First-principles data

DFT-PBEsol predicts that orthorhombic lithium gold oxide (LiAuO) (Cmme) has a volume of the unit cell of 173.3 Å³ and a number of atoms in the cell of 12.
r2SCAN+rVV10 predicts that tetragonal Bi2OS2 (P4/nmm) has a unit-cell volume (Z = 2) of 217.2 Å³ and a volume per atom of 21.72 Å³.
DFT-r2SCAN gives Ta2N (P-31m) a unit cell volume (Z = 3) of 119.5 Å³ and a volume per atom of 13.28 Å³.
DFT-r2SCAN gives monoclinic yttrium tin germanide (Y4Sn2Ge) (C2/m) a unit cell volume (Z = 2) of 388.2 Å³.
MACE-MPA-0 (machine-learned potential) predicts that tetragonal manganese magnesium selenide (MnMg3Se4) (P-42m) has a unit cell volume (8 atoms) of 215.1 Å³.
PBE+D3(BJ) predicts that rhombohedral SbInSeTe2 (R3m) has a cell volume V (hexagonal axes) of 435.5 Å³ and a number of atoms in the cell of 15.
DFT-PBEsol gives rhombohedral BeCd4S4Se (R3m) a volume of the unit cell (hexagonal axes) of 696.4 Å³ and a number of formula units Z of 3.
GFN1-xTB (tight binding) predicts that orthorhombic ZrSi3C4 (Amm2) has a unit cell volume of 199.4 Å³ and a number of formula units Z of 2.
AM05 gives Ta (Im-3m) a volume of the conventional unit cell (2 atoms) of 35.19 Å³ and a volume per atom of 17.59 Å³.
vdW-DF3-opt1 gives cubic AuGaSn intermetallic (F-43m) a unit cell volume (Z = 4) of 267.0 Å³.
r2SCAN+D3(BJ) gives tetragonal Rb2TeO2F4 (I4/m) a cell volume V (18 atoms) of 330.3 Å³.
r2SCAN+rVV10 predicts that cubic germanium tetrafluoride (GeF4) (I-43m) has a conventional cell volume (Z = 2) of 146.4 Å³ and a volume per atom of 14.64 Å³.
PET-OMAD-S (machine-learned potential) predicts that monoclinic indium gold sulfide (InAuS3) (C2/c) has a volume of the unit cell of 426.3 Å³ and a number of formula units Z of 4.
DFT-r2SCAN gives cubic barium gold arsenide (Ba2AuAs) (Fm-3m) a unit-cell volume of 507.8 Å³ and a number of atoms in the cell of 16.
DFT-r2SCAN predicts that cubic BaAsO3 (Fm-3m) has a unit-cell volume of 522.7 Å³ and a number of atoms in the cell of 40.
DFT-PBEsol gives monoclinic lithium gallium titanium oxide (LiGaTi2O6) (C2/m) a cell volume of 215.2 Å³ and a number of atoms in the cell of 20.